{"formula": "In4Se3", "sg": "Pnnm, no. 58", "xc": "SCAN", "volume of the unit cell (28 atoms) [Å³]": 796.9, "volume per atom [Å³]": 28.46}
{"formula": "ScCu2", "sg": "I4/mmm, no. 139", "xc": "BEEF-vdW", "volume of the unit cell (Z = 2) [Å³]": 93.42}
{"formula": "ZrSn2S2Se4", "sg": "Cm, no. 8", "xc": "PET-OMat-S+D3(BJ) (machine-learned potential)", "volume of the unit cell (Z = 2) [Å³]": 440.2}
{"formula": "ZnNiSnO4", "sg": "Imma, no. 74", "xc": "r2SCAN+U", "volume of the unit cell (28 atoms) [Å³]": 318.6}
{"formula": "TaW", "sg": "Cmmm, no. 65", "xc": "MACE-MPA-0 (machine-learned potential)", "volume of the unit cell [Å³]": 67.95, "number of formula units Z": 2}
{"formula": "MoCrB8", "sg": "C2/m, no. 12", "xc": "PBEsol", "volume of the unit cell [Å³]": 157.1, "number of formula units Z": 2}
{"formula": "Li2ZrI6", "sg": "P42/mnm", "xc": "HSEsol", "volume of the unit cell [Å³]": 608.2, "number of formula units Z": 2}
{"formula": "Se5O", "sg": "C2, no. 5", "xc": "MACE-MPA-0+D3(BJ) (machine-learned potential)", "volume of the unit cell [Å³]": 321.7, "number of formula units Z": 2}
{"formula": "Sr2STe", "sg": "P4/mmm, no. 123", "xc": "HSE06", "volume of the unit cell [Å³]": 131.5, "number of formula units Z": 1}
{"formula": "V4Mo3Ni", "sg": "P4/mmm, no. 123", "xc": "r2SCAN", "volume of the unit cell (8 atoms) [Å³]": 110.9}
{"formula": "BaLaCuS2Se", "sg": "Cmcm, no. 63", "xc": "r2SCAN", "volume of the unit cell [Å³]": 641.2, "number of atoms in the cell": 24}
{"formula": "Hf2Nb2N3", "sg": "R-3m, no. 166", "xc": "r2SCAN", "volume of the unit cell (hexagonal axes) [Å³]": 263.8, "number of atoms in the cell": 21}
{"formula": "La3ScO6", "sg": "R-3, no. 148", "xc": "HSE06", "volume of the unit cell (hexagonal axes) [Å³]": 984.6, "number of formula units Z": 6, "volume per atom [Å³]": 16.41}
{"formula": "Pd4GeGa", "sg": "P-6m2, no. 187", "xc": "MACE-MPA-0 (machine-learned potential)", "volume of the unit cell [Å³]": 91.45, "number of atoms in the cell": 6}
{"formula": "Sc6Zn5Al", "sg": "Cmmm, no. 65", "xc": "LDA", "volume of the unit cell (24 atoms) [Å³]": 416.6}
{"formula": "CuNbO3", "sg": "R-3, no. 148", "xc": "r2SCAN", "volume of the unit cell (hexagonal axes) [Å³]": 341.0, "number of atoms in the cell": 30}
{"formula": "TiRh2", "sg": "Cmmm, no. 65", "xc": "HISS", "volume of the unit cell (12 atoms) [Å³]": 167.1}
{"formula": "Ta2Cr4Si5", "sg": "Ibam, no. 72", "xc": "r2SCAN", "volume of the unit cell [Å³]": 570.7, "number of atoms in the cell": 44}
{"formula": "zinc-blende BP", "xc": "vdW-DF2", "volume of the unit cell (8 atoms) [Å³]": 97.76}
{"formula": "NaAgF6", "sg": "R-3, no. 148", "xc": "PBEsol", "remark": "doubtful: two programs disagree under PBEsol", "volume of the unit cell (hexagonal axes, 24 atoms) [Å³]": 350.4}
{"formula": "GaIn2BP4", "sg": "Amm2, no. 38", "xc": "HSE06", "volume of the unit cell [Å³]": 325.9, "number of formula units Z": 2}
{"formula": "CsLaTe2", "sg": "R-3m, no. 166", "xc": "r2SCAN+rVV10", "volume of the unit cell (hexagonal axes, Z = 3) [Å³]": 514.3}
{"formula": "La6Ir2O", "sg": "P2_1/c, no. 14", "xc": "r2SCAN+rVV10", "volume of the unit cell (18 atoms) [Å³]": 489.4}
{"formula": "AlN", "sg": "R3m, no. 160", "xc": "PBEsol", "volume of the unit cell (hexagonal axes, 30 atoms) [Å³]": 314.4, "volume per atom [Å³]": 10.48}
{"formula": "BaOsPdAs2", "sg": "I4/mmm, no. 139", "xc": "PBE", "volume of the unit cell [Å³]": 443.0, "number of formula units Z": 4}
{"formula": "YSc2InN4", "sg": "Cmmm", "xc": "HSE06", "volume of the unit cell (16 atoms) [Å³]": 199.5}
{"formula": "HfTiNi4", "sg": "F-43m, no. 216", "xc": "HSE12s", "volume of the unit cell [Å³]": 307.7, "number of formula units Z": 4}
{"formula": "KNa2YSi6O15", "sg": "Imma, no. 74", "xc": "r2SCAN", "volume of the unit cell [Å³]": 1361, "number of atoms in the cell": 100, "volume per atom [Å³]": 13.61}
{"formula": "BaScMg2In2", "sg": "P-3m1", "xc": "r2SCAN", "volume of the unit cell (6 atoms) [Å³]": 174.0}
{"formula": "LaPdP", "sg": "P-6m2, no. 187", "xc": "PBEsol", "volume of the unit cell [Å³]": 61.32, "number of formula units Z": 1}
{"formula": "VRu4Ge3", "sg": "Im-3m", "xc": "r2SCAN", "volume of the unit cell [Å³]": 215.4, "number of atoms in the cell": 16, "volume per atom [Å³]": 13.46}
{"formula": "MgHg5O6", "sg": "Cm, no. 8", "xc": "MACE-MPA-0 (machine-learned potential)", "volume of the unit cell [Å³]": 417.8, "number of formula units Z": 2}